First-principles data

1. C30H22Co2N4O10 (space group P-1, triclinic): r2SCAN+rVV10 elastic tensor component C45 0.7 GPa, elastic tensor component C46 1.9 GPa, elastic tensor component C56 3.2 GPa
2. intermetallic Sc2Ru3Ga2 (space group C2/m, monoclinic): r2SCAN worst-axis ρ0λ 36.5 ×10⁻¹⁶ Ω m²
3. intermetallic Zr2ZnAl (space group P4/mmm, tetragonal): r2SCAN absorptive part of the interband relative permittivity at 3 eV 14, absorptive part of the interband relative permittivity at 5 eV 8.5
4. intermetallic GdIn3 (space group Pm-3m, cubic): r2SCANh cell volume per atom 25 A^3/atom
5. RbSrSbCl6 (space group P312, trigonal): r2SCAN+rVV10 E_hull 70 meV atom⁻¹, cohesive energy of the solid 3.43 eV atom⁻¹, density ρ 2.75 g/cm^3, E_form (SOC) -1.927 eV atom⁻¹
6. silver copper tin telluride AgCuSn2Te4 (space group Fmm2, orthorhombic): r2SCAN+rVV10 unscreened Drude plasma frequency ħω_p 2.73 eV, minimum unscreened plasma energy over polarizations 1.28 eV, energy of the lowest plasmon mode 14.11 eV, solar absorptance at zero transmittance 61 %, visible light transmittance of a 10 nm film 46 %, hyperbolic spectral bandwidth Δ(ħω) 0.42 eV
7. intermetallic Pd5CuAu2 (space group I4/mmm, tetragonal): r2SCAN incompressibility 176 GPa
8. intermetallic LiIrAl2 (space group Fm-3m, cubic): r2SCAN density of states at the Fermi energy including spin-orbit interaction 0.38 per eV per atom, spin-orbit-corrected cohesive energy E_coh 4.56 eV atom⁻¹
9. barium calcium chromium oxide Ba2CaCrO6 (space group Fm-3m, cubic): r2SCAN highest nuclear quadrupole resonance frequency of oxygen 0.468 MHz
10. sodium lithium scandium fluoride NaLiScF5 (space group C2/c, monoclinic): r2SCAN formation energy from the elements -3.7 eV atom⁻¹
11. Ba2Te2Se3S (space group Amm2): r2SCAN N(E) within ~0.4 eV of EF 0.197 states/eV per atom, mixing energy relative to BaTeSe2 and BaTeS2 in the P4mm structure 6.031 meV atom⁻¹
12. ordered Y2CSe0.5S0.5 (space group P-6m2, hexagonal): r2SCAN in-plane electron effective mass m*ab 0.22 m₀, effective electron mass in the c direction 0.70 m₀
13. Ti2PTe2 (space group R-3m, rhombohedral): r2SCAN+rVV10 modulus of elasticity in shear 28.1 GPa, tensile modulus 69.9 GPa, Poisson ratio 0.24, density ρ 5.73 g/cm^3, inverse volume compressibility 37.3 GPa, universal elastic anisotropy index 3.0
14. Ba2ZnSeO6 (space group Fm-3m, cubic): BEEF-vdW cell volume per atom 13 A^3/atom
15. titanium nitride Ti4N (space group Pm-3m, cubic): OFR2 N(E) within ~0.4 eV of EF 0.984 states/eV per atom
16. magnesium scandium fluoride MgSc2F8 (space group C2/m, monoclinic): r2SCAN Pugh's ratio B/G 1.81, longitudinal sound velocity 6.58 km s⁻¹, shear wave velocity 3.71 km s⁻¹, average speed of sound 4.13 km s⁻¹, Debye temperature 541 K, amorphous limit of the lattice thermal conductivity 1.5 W/(m K)